Calculated properties

Task: estimate the r2SCAN with the gap of HSE06, with independent particles result for wolframite-type GaTaO4 [P2/c, monoclinic].
Answer: largest principal refractive index at 450 nm 2.21